Simulation summary

With r²SCAN+rVV10, we obtain for K3Cu2NpCl9 in C2/m a net magnetic moment of 0.00 μB per atom.
Calculations on Cs2SiCl5I in I4mm with HSE06 yield a formation energy of -1.55 eV per atom.
With r2SCAN, we obtain for a (110)-oriented CaBeO2 surface in I-42d a surface energy of 0.64 J/m².
With r2SCAN, we obtain for the neutral Pb self-interstitial in PbSnSSe in P2/m (32-atom simulation cell) a largest shift of a host atom of 0.811 Å.
With r²SCAN+rVV10, we obtain for RbLiOsCl6 in P312 a highest NQR line (Li) of 0.009 MHz, a field gradient Vzz (Cl) of 17.7 ×10²¹ V/m², a field gradient's asymmetry (Cl) of 0.22, a quadrupole coupling size (Cl) of 34.9 MHz and a highest NQR line (Cl) of 17.6 MHz.
Calculations on Ca2MgPt3Zn4 in P-4m2 with r2SCAN (remark: metallic, and in good metals electrons carry most of the heat) yield a bulk over shear modulus of 3.33, a longitudinal sound speed of 3.84 km/s, a transverse sound speed of 1.78 km/s, a mean sound speed of 2.00 km/s, a Debye temperature of 224 K and a minimum lattice thermal conductivity of 0.58 W/(m K).
With PET-OMAD-S (machine-learned potential), we obtain for stannite Cu2HgSiTe4 (remark: without LO-TO splitting) a highest zone-center phonon frequency of 344 cm⁻¹.
Calculations on a W-on-Zr substitution in zirconium monosulfide in P4/nmm (1 out of 16) with HSE06 (remark: doubtful: it includes the strain energy of another functional's geometry) yield a substitution energy of 3.39 eV.
With r²SCAN+rVV10, we obtain for La3Sb2S in Immm a quadrupole coupling size (S) of 1.89 MHz and a highest NQR line (S) of 0.993 MHz.
Calculations on Ta2MnVPt4 in Cmmm with PBEsol+SOC yield a density of states within about 0.4 eV of the Fermi level of 0.746 states/eV per atom, a largest spin moment on one atom of 2.802 μB and a largest orbital moment on one atom, in size of 0.028 μB.
With r²SCAN+rVV10 with HSE06 band edges, we obtain for a vacancy on the Tm sublattice in CsTmS2 in R-3m (at the defect's most favorable μ limit) (remark: further charges may be stable) a formation energy with Fermi level at valence band top (charge +3) of 1.84 eV, a formation energy with Fermi level at valence band top (charge +2) of 2.28 eV, a formation energy with Fermi level at valence band top (charge +1) of 2.68 eV, a formation energy with Fermi level at valence band top (charge 0) of 4.12 eV, a formation energy with Fermi level at valence band top (charge -1) of 5.00 eV and a formation energy with Fermi level at valence band top (charge -2) of 6.11 eV.
With PBEsol, we obtain for NaBa4Sb3O12 in Im-3m a formation energy of -2.21 eV per atom.
With r2SCAN, we obtain for Ti4RhGa3 in P4/mmm a magnetisation of 0.047 T and a spin polarisation at Fermi level of 9 %.
With r2SCAN, we obtain for filled skutterudite BaPt4Ge12 a highest mode slope of 3.6 cm-1/GPa, a highest mode Gruneisen parameter of 1.73, a least Gruneisen parameter of modes from 50 cm-1 of 0.0 and a bulk modulus of 109 GPa.
Calculations on Pb4GeSn3 in Amm2 with MACE-MPA-0 (machine-learned potential) (remark: without LO-TO splitting) yield a highest zone-center phonon frequency of 182 cm⁻¹.
With HSE06+SOC, we obtain for electrons in rhenium nitride tetrachloride in I4 a Seebeck coefficient at 600 K (doping 1e+18 per cm³) of -690 μV/K, a Seebeck coefficient at 600 K (doping 1e+19 per cm³) of -492 μV/K, a Seebeck coefficient at 600 K (doping 1e+20 per cm³) of -296 μV/K and a Seebeck coefficient at 600 K (doping 1e+21 per cm³) of -119 μV/K.
With r2SCAN, we obtain for ZnIn6Ga in Amm2 a plasma frequency of 9.00 eV, a rms Fermi velocity of 13.2 ×10⁵ m/s, a resistivity times mean free path of 8.37 ×10⁻¹⁶ Ω m², a lowest plasma frequency of 8.87 eV, a highest plasma frequency of 9.17 eV and a resistivity times mean free path along best axis of 7.87 ×10⁻¹⁶ Ω m².
Calculations on K3NaTl4Br8 in R-3m with r²SCAN+rVV10 yield a field gradient Vzz (K) of 0.33 ×10²¹ V/m², a field gradient's asymmetry (K) of 0.86, a quadrupole coupling size (K) of 0.486 MHz, a highest NQR line (K) of 0.271 MHz, a field gradient Vzz (Na) of -0.01 ×10²¹ V/m² and a field gradient's asymmetry (Na) of 0.00.
Calculations on C34H22N6O14Zn4 in P-1 with r²SCAN+rVV10 yield a distance to the next valence band of 0.00 eV.
With r2SCAN, we obtain for Cu substituting for Ni (site 4 of 4) in TiMoNi4Si9 in Cm (1 in 12) a lattice constant a of 6.563 Å, a lattice constant b of 3.788 Å, a lattice constant c of 17.09 Å, a mean distance from the doped site to its 8 nearest neighbours of 2.397 Å and a change in volume per atom of 0.802 %.
With r²SCAN+rVV10, we obtain for ZrHI3 in Ima2 a field gradient Vzz (Zr) of 12.0 ×10²¹ V/m², a field gradient's asymmetry (Zr) of 0.94, a quadrupole coupling size (Zr) of 51.2 MHz, a highest NQR line (Zr) of 13.7 MHz, a field gradient Vzz (H) of 0.99 ×10²¹ V/m² and a field gradient's asymmetry (H) of 0.17.
With r2SCAN, we obtain for ZrCu3Zn2 in P6_3/mmc a plasma frequency of 3.99 eV, a rms Fermi velocity of 4.35 ×10⁵ m/s, a resistivity times mean free path of 14.7 ×10⁻¹⁶ Ω m², a lowest plasma frequency of 3.64 eV, a highest plasma frequency of 4.16 eV and a resistivity times mean free path along best axis of 13.6 ×10⁻¹⁶ Ω m².
With r²SCAN+rVV10, we obtain for Sr2SnSbAs in P2_1/m an energy above hull of 70 meV/atom, a cohesive energy of 3.59 eV/atom, a density of 4.79 g/cm³ and a formation energy with spin-orbit coupling of -0.947 eV/atom.
With r2SCAN, we obtain for tychite (Na6Mg2(CO3)4(SO4)) a gap slope with pressure of 54.8 meV/GPa, a calculated gap slope with log volume of -3.48 eV, a calculated least direct gap slope with log volume of -3.48 eV and a hydrostatic bulk modulus of 63.4 GPa.
Calculations on Mg14HfCu in Amm2 with r2SCAN yield a states at Fermi level with spin-orbit coupling of 0.39 per eV per atom and a cohesive energy with spin-orbit coupling of 2.05 eV/atom.
With r2SCAN, we obtain for NaYb(CO3)F2 in Pnma an electrons per atom (filled shells, O 2p) of 4.8, a band centre from the valence band top (filled shells, O 2p) of -2.86 eV, an electrons per atom (filled shells, F 2p) of 5.6 and a band centre from the valence band top (filled shells, F 2p) of -3.28 eV.
With PBEsol+SOC, we obtain for ε-Ag3Sn in Pmmn a resistivity rise at 300 K of 0.34 % per K, a resistivity at 77 K of 1.9 μΩ cm, a resistivity of 8nm wire along best of three axes at 300 K of 19 μΩ cm, a current weighted mean free path at 300 K of 14 nm, a Drude lifetime at 300 K of 13 fs and an electronic thermal conductivity by Wiedemann Franz at 300 K of 81 W/(m K).
Calculations on electrons in CaZrO3 in R3c with r²SCAN+SOC yield a Seebeck coefficient at 600 K (doping 1e+18 per cm³) of -755 μV/K, a Seebeck coefficient at 600 K (doping 1e+19 per cm³) of -557 μV/K, a Seebeck coefficient at 600 K (doping 1e+20 per cm³) of -361 μV/K and a Seebeck coefficient at 600 K (doping 1e+21 per cm³) of -184 μV/K.
Calculations on HfZrS6 in Pm with r²SCAN+rVV10 yield an elastic constant (C46) of 0.8 GPa.
Calculations on Au5Zn3 in Cmmm with r2SCAN yield a permittivity at 633 nm (ε1) of -15 and a permittivity at 633 nm (ε2) of 10.
Calculations on HgCdSTe in R3m with HSE06 yield a volume of 30.4 Å³ per atom.
Calculations on LaAcCr2O8 in I-4m2 with r²SCAN+U yield an effective density of valence states at 300 K of 1e+20 per cm³, a distance to the next valence band of its spin of 2.23 eV and a distance to the valence top of the other spin of 0.08 eV.